Simulation summary

Crystal	Space group	Functional	Dimensionless electron–phonon coupling (EPC) strength λ	Proportion of the total e-ph coupling strength λ carried by the three lowest-lying branches [%]	Critical temperature for superconductivity [K]	Anisotropic Tc [K]	Electronic specific heat coefficient γ including electron-phonon enhancement [mJ/(K² mol of formula units)]	Density of states at the Fermi level for both spins [per eV per atom]
TaV4W	F-43m, No. 216	DFT (r2SCAN)	0.11	19	0.00	0.00	3.3	0.21